Calculated properties

1. PdTiSi in F-43m: r2SCAN lowest zone-center optical phonon frequency (negative if imaginary) 262.9 cm-1, directionally averaged linear coefficient of thermal expansion (CTE) at 300 K 7.138 ppm/K, Grüneisen parameter at 300 K 1.528, Cp(300 K) 67.50 J/(mol K), third-law entropy at 298.15 K 76.02 J/(mol K)